First-principles data

We ran DFT-r2SCAN on V3Si on InAlP2(110) and found that its interfacial energy is 0.79 J/m^2.
We ran DFT-r2SCAN on a ScNiGa2/AlN(10-10) Schottky junction and found that its interfacial energy is 1.53 J/m^2.
When a HfSi/Si(001) Schottky junction, with interfacial Sc is calculated with DFT-r2SCAN, the interfacial energy is 1.26 J/m^2.
When Ir on 3C-SiC(001) is calculated with DFT-r2SCAN, the interfacial energy is 1.17 J/m^2.
We ran DFT-r2SCAN on a VGe2/InGaAs2(001) Schottky junction and found that its interfacial energy is 1.07 J/m^2.
We ran DFT-r2SCAN on a Pb/InAs(110) Schottky junction and found that its interfacial energy is 0.504 J/m^2.
We ran DFT-r2SCAN on VB2 on SiGe(001) and found that its interfacial energy is 1.80 J/m^2.
When a Nb3Ga/Ge(111) Schottky junction is calculated with DFT-r2SCAN, the interfacial energy is 0.45 J/m^2.